| Crystal | Symmetry | Functional | Imaginary part of the film's refractive index at 365 nm | Refractive index n of the film at 365 nm |
|---|---|---|---|---|
| Er$_{5}$HgTl$_{3}$ | P6$_{3}$/mcm, hexagonal | r2SCAN, with independent particles | 2.05 | 2.23 |
| anti-CdI2-type dititanium oxide | - | r2SCAN, with independent particles | 2.55 | 2.97 |
| Cu$_{2}$ZnSi | Fm$\bar{3}$m, cubic | r2SCAN, with independent particles | 3.52 | 1.15 |
| LaMn2P2 | I4/mmm | r2SCAN, with independent particles | 2.09 | 2.71 |
| HfTa$_{3}$C$_{2}$ | P3m1, trigonal | r2SCAN, with independent particles | 2.27 | 2.91 |